Computed values

Fr2Mg2Te3 in C2/m by r2SCAN+rVV10 → volume 41.0 Å³ per atom
Pb$_{7}$Ge$_{4}$Si in P3m1 by r2SCAN+SOC → volume 33.0 Å³ per atom
silver bismuth plutonium oxide (AgBi$_{2}$PuO$_{8}$) in C2/m by r2SCAN meta-GGA → volume 15.4 Å³ per atom
SrAg$_{2}$GaSn intermetallic in I4mm by HSE06 hybrid DFT → volume 24.0 Å³ per atom